{"formula": "Mg2MnO4", "sg": "Cmmm", "xc": "r2SCAN+U", "vibrational entropy (50 K) [J/(mol K)]": 2.1, "vibrational entropy (100 K) [J/(mol K)]": 11.9, "vibrational entropy (200 K) [J/(mol K)]": 51.1, "vibrational entropy (298 K) [J/(mol K)]": 93.8, "vibrational entropy (600 K) [J/(mol K)]": 194.6, "vibrational entropy (1000 K) [J/(mol K)]": 278.6}
{"formula": "V2CSe2", "sg": "R-3m", "xc": "PBEsol+DMFT", "electronic heat capacity coefficient γ [mJ/(mol K²)]": 3.775}
{"formula": "rhombohedral SrCoCuZn", "sg": "R3m, No. 160", "xc": "PBEsol+DMFT", "electronic heat capacity coefficient γ [mJ/(mol K²)]": 10.660}
{"formula": "rhombohedral Sr2Rh3Zn", "sg": "R-3m, No. 166", "xc": "PBEsol+DMFT", "electronic heat capacity coefficient γ [mJ/(mol K²)]": 9.138}
{"formula": "La2IrPdSi4", "sg": "Amm2", "xc": "r²SCAN", "energy above hull [meV/atom]": 17, "cohesive energy [eV/atom]": 5.68, "states at Fermi level [per eV per atom]": 0.43, "unenhanced Sommerfeld coefficient [mJ/(mol K²)]": 8.00, "density [g/cm³]": 7.30, "formation energy with spin-orbit coupling [eV/atom]": -0.957}
{"formula": "rhombohedral V2WCr2", "sg": "R-3m, No. 166", "xc": "PBEsol+DMFT", "electronic heat capacity coefficient γ [mJ/(mol K²)]": 7.015}
{"formula": "orthorhombic Hf3NbB4", "sg": "Amm2, No. 38", "xc": "r²SCAN", "energy above hull [meV/atom]": 23, "cohesive energy [eV/atom]": 7.08, "states at Fermi level [per eV per atom]": 0.38, "unenhanced Sommerfeld coefficient [mJ/(mol K²)]": 7.12, "density [g/cm³]": 11.16, "formation energy with spin-orbit coupling [eV/atom]": -0.797}
{"formula": "RhCu3", "sg": "I4/mmm", "case": "(100) surface, 5.5 Å film", "xc": "PBEsol+DMFT", "electronic heat capacity coefficient γ [mJ/(mol K²)]": 15.292}